| Formula | Symmetry | System | Method | Result |
|---|---|---|---|---|
| Ir2ZnGa (110) surface | #123 | 12.7 Å film | PBEsol | computed band gap 0.00 eV |
| NiTi2O5 | #15 | at 300 K | r²SCAN+U | median free path (heat carriers) 38 nm; median speed (heat carriers) 3.9 km/s; median lifetime (heat carriers) 8.3 ps |